| formula | space group | system | theory | remark | E_form [eV] |
|---|---|---|---|---|---|
| MgCd2Te3 | Cc | neutral Te vacancy, Te-rich | r2SCAN meta-GGA | - | 3.04 |
| Au₅In₃ | #63 | neutral missing In atom (VIn) (9-fold site), 32-atom supercell, Au-rich conditions | DFT (PBEsol) | - | 1.00 |
| FeNiB | Pmma | neutral B vacancy (next to 3 Fe and 6 Ni), 36-atom cell, from the pure elements | HSE06 hybrid DFT | doubtful: it includes the strain energy of another functional's geometry | 0.71 |
| La₃ScO₆ | #206 | neutral missing O atom (VO), O-rich growth conditions | r2SCAN meta-GGA | - | 5.94 |
| GeSi₅C₅Sn | #3 | neutral missing C atom (VC) (site 2 of 3), pure-element reservoirs, 24-atom supercell | SCAN+rVV10 | doubtful: it includes the strain energy of another functional's geometry | 1.48 |
| TiGeSi | #15 | neutral missing Ti atom (VTi), Ti-rich growth conditions | r2SCAN meta-GGA | - | 3.62 |
| Ga₆PAs₅ | #115 | neutral P-on-As antisite (PAs) (site 2 of 3), pure-element reservoirs, 24-atom supercell | DFT (PBEsol) | - | -0.14 |
| CaIr₂Zn₄ | #139 | neutral missing Ca atom (VCa), pure-element reservoirs, 28-atom supercell | r2SCAN+SOC | doubtful: it includes the strain energy of another functional's geometry | 0.98 |